r2SCAN run on CuLaSrS3 (Pnma, #62) finished: rms displacement along one axis at 298 K (Sr) = 0.095 Å, rms displacement along one axis at 298 K (La) = 0.083 Å, rms displacement along one axis at 298 K (Cu) = 0.112 Å, rms displacement along one axis at 298 K (S) = 0.089 Å
HSE06 run on Sr2V2OF10 (Cmce) finished: calculated gap of one spin = 6.65 eV
r2SCAN run on TaMg3O5 (P1, #1) finished: volume = 10.3 Å³/atom
r2SCAN run on V2RuIr5 (Amm2) finished: unscreened plasma energy of free electrons = 4.53 eV, least unscreened plasma energy over polarisations = 4.37 eV, sunlight absorbed by an opaque piece = 35 %, daylight through a 10 nm film = 7 %, width of hyperbolic range = 0.00 eV, mean interband ε2 from 800 to 2500 nm = 46
r2SCAN run on Sn2Ag2Ba (P4/nmm, #129) finished: width of hyperbolic range = 0.00 eV, mean interband ε2 from 800 to 2500 nm = 24
r2SCAN+rVV10 run on I-42d SiO2(100) on Fm-3m HfO2(110) finished: shortest distance across = 1.62 Å
r2SCAN+U run on BaNiSe2O8 (R-3, #148), at a temperature of 300 K finished: lattice thermal conductivity = 2.7 W/(m K), isotopically pure lattice thermal conductivity = 2.7 W/(m K), lattice thermal conductivity in 100 nm grains = 2.2 W/(m K), lattice thermal diffusivity = 1.2 mm²/s, isochoric heat capacity = 2.26 MJ/(m³ K), heat capacity weighted anharmonic linewidth percent of frequency = 2.3
MACE-MPA-0 (machine-learned potential) run on ordered Cd0.4Hg0.6S (R3m, #160) finished: volume = 26.8 Å³/atom
r2SCAN + spin-orbit coupling run on ZnGa2O4 (Imma), electrons finished: Seebeck coefficient at 900 K (doping 1e+18 per cm³) = -462 μV/K, Seebeck coefficient at 900 K (doping 1e+19 per cm³) = -268 μV/K, Seebeck coefficient at 900 K (doping 1e+20 per cm³) = -104 μV/K
r2SCAN run on PuSeS (P21/c) finished: net moment = 1.68 μB/atom
r2SCAN+rVV10 run on C24H24I2S2Si2 (P-1, #2) finished: elastic constant (C11) = 12.1 GPa, elastic constant (C12) = 9.8 GPa, elastic constant (C13) = 8.8 GPa, elastic constant (C22) = 13.4 GPa, elastic constant (C23) = 9.0 GPa, elastic constant (C33) = 20.6 GPa
r2SCAN run on CuTa2 (I4/mcm, #140) finished: unscreened plasma energy of free electrons = 3.63 eV, least unscreened plasma energy over polarisations = 3.52 eV, lowest plasmon = 19.89 eV, plasmonic quality −ε1/ε2 at 633 nm = 0.11, sunlight absorbed by an opaque piece = 39 %, daylight through a 10 nm film = 21 %
PBEsol run on Nb4CuAl (I422) finished: density of states within about 0.4 eV of the Fermi level = 0.900 states/eV per atom, highest zone-centre vibration of the computed cell = 404.7 cm⁻¹
r2SCAN run on ordered CdSe0.25Te0.75 (P3m1, #156) finished: lattice constant a = 4.563 Å, lattice constant c = 14.93 Å, density = 5.623 g/cm³, mean distance to the nearest neighbour = 2.769 Å, mean distance from Cd to its 4 nearest neighbours = 2.797 Å
r2SCAN + spin-orbit coupling run on Ga5As2PS3 (Pmm2, #25), electron carriers finished: highest power factor over relaxation time (with a coefficient of at least 100 microvolt per K, 300 K) = 3.6 ×10¹⁰ W/(m K² s), highest power factor over relaxation time (with a coefficient of at least 100 microvolt per K, 600 K) = 14 ×10¹⁰ W/(m K² s), highest power factor over relaxation time (with a coefficient of at least 100 microvolt per K, 900 K) = 36 ×10¹⁰ W/(m K² s)
HSE06 run on ZnGaInO4 (P2/m, #10), nitrogen substituting for oxygen paired with a vacancy on the zinc sublattice, alloy with ordered site occupancy (remark: N_O–v_Zn(-3) can rearrange into a lower defect; N_O–v_Zn can rearrange into a lower defect; at or just beyond a band edge in HSE06) finished: transition level above valence band (-2/-3) = 3.24 eV, transition level below conduction band (-2/-3) = -0.26 eV